Calculated properties

Formula  Symmetry  Method  Mean interband ε2 from 800 to 2500 nm
HfNiSi2  Immm  r²SCAN  39
Sc₅Si₆  Cmmm  r²SCAN  28
Hf₄MnIr₂  R3̄m  r²SCAN  19
La₅Sn₂OSe  P4/mmm  r2SCAN+rVV10  19
RuRh₂Zn  P4/mmm  r²SCAN  78
Pd₂ZrSn  P6₃/mmc  r²SCAN  22
Nb₄AuSiC₂  P6̄m2  r²SCAN  47
PaSc₃Tc₃  R3m  r²SCAN  26
LaCoRuSi₂  I4̄m2  r²SCAN  23
YMg₄Pt₁₅  P4/mmm  r²SCAN  36
TiPdPt2  P4/mmm  r²SCAN  29
Ni₂IrSb₆  P3̄1m  r²SCAN  22
Ca₂CuSn₃  Pmm2  r²SCAN  15
Y₃IrPdAl₂Sn₂  Amm2  r²SCAN  25
MgAu₅Ga  P4/mmm  r²SCAN  32
V₄Cr₃Pt  P4/mmm  r²SCAN  40
VCrMn  P4mm  r²SCAN  28
La2In2Ga  C2/m  r²SCAN  30
Pd₂RhSe₂  Ibam  r²SCAN  33
BaAg₆Au₆  Immm  r²SCAN  44
ScHfZr₄  Immm  r²SCAN  44
Ti₄RuAg  P4/mmm  r²SCAN  38
Ta₁₀Al₆B  P3̄1m  r²SCAN  35
LaIrSi  P2₁/c  r²SCAN  24
BaAu₁₁Si  C2/m  r²SCAN  52
Mn3Zn  P4/mmm  r²SCAN  28
Zr8Bi2S  C2/m  r²SCAN  34
La₃RhSn₅  P6̄2m  r²SCAN  31
La₃Rh₄As₄  Immm  r²SCAN  22
HfZrAu6  Pmm2  r²SCAN  28
ZrIn2  Cmmm  r²SCAN  31
NbMo₂Ge₆  C222  r²SCAN  24